First-principles data

1. ZrTiSi4 in Amm2: GGA-PBE cell volume 187.1 Å³, number of formula units Z 2, volume per atom 15.59 Å³
2. CaZn3Te4 in P-4m2: r²SCAN volume of the unit cell (8 atoms) 255.7 Å³, volume per atom 31.96 Å³
3. ZrSe2 in P-3m1: GGA-PBE cell volume V 86.10 Å³, number of formula units Z 1
4. Co3LiGa2 in P4/mmm: HSE06 (remark: doubtful) volume of the conventional unit cell (6 atoms) 77.01 Å³, volume per atom 12.84 Å³
5. ordered SnMgSe0.5Te1.5 in R-3m: r²SCAN unit cell volume (hexagonal axes) 670.8 Å³, number of atoms in the cell 24, volume per atom 27.95 Å³
6. Ge3Sn in P2/m: GGA-PBE volume of the conventional unit cell 215.3 Å³, number of formula units Z 2
7. AlSe in P63mc: PET-OMat-S+D3(BJ) (machine-learned potential) unit cell volume 393.0 Å³, number of atoms in the cell 16, volume per atom 24.56 Å³
8. NaGaSi in P63/mmc: GGA-PBEsol unit cell volume (Z = 2) 133.7 Å³
9. EuNiPb3 in I4mm: PET-OMat-S (machine-learned potential) unit cell volume 274.6 Å³, number of atoms in the cell 10
10. wurtzite InN in P63mc: GFN1-xTB (tight binding) unit-cell volume 69.66 Å³, number of formula units Z 2
11. LiAg2SbS4 in I-4: r²SCAN+rVV10 conventional cell volume 365.9 Å³, number of formula units Z 2
12. NaLuSe2 in R-3m: HSE06 unit cell volume (hexagonal axes, 12 atoms) 298.4 Å³
13. L12 FePd3: LDA cell volume V (4 atoms) 54.46 Å³, volume per atom 13.62 Å³
14. RbI2 in I4/mmm: r²SCAN cell volume (12 atoms) 607.1 Å³, volume per atom 50.59 Å³
15. In in Fm-3m: PBE+D3(BJ) volume of the unit cell 104.8 Å³, number of atoms in the cell 4
16. elpasolite Cs2NaInBr6: MS-B86bl unit cell volume 1536 Å³, number of formula units Z 4, volume per atom 38.39 Å³
17. NbAgCu4 in F-43m: BLYP volume of the conventional unit cell (24 atoms) 350.7 Å³
18. PbWO3 in Pm-3m: HSE06 cell volume V 63.40 Å³, number of atoms in the cell 5, volume per atom 12.68 Å³
19. FrAgS in Cmcm: PET-MAD-S 1.6 (machine-learned potential) conventional cell volume (12 atoms) 436.6 Å³
20. Sc3WO in Pm-3m: SCAN+rVV10 unit cell volume 81.47 Å³, number of atoms in the cell 5
21. anti-Ruddlesden–Popper Ca4As2O: GGA-PBEsol cell volume (Z = 2) 310.6 Å³
22. CaCdOS in P63mc: GGA-PBEsol conventional cell volume 152.5 Å³, number of atoms in the cell 8
23. Cs2RbLi2Te2 in P4/nmm: r²SCAN+rVV10 cell volume 573.9 Å³, number of atoms in the cell 14
24. Ta2Ga3 in C2/m: r²SCAN unit-cell volume (10 atoms) 162.7 Å³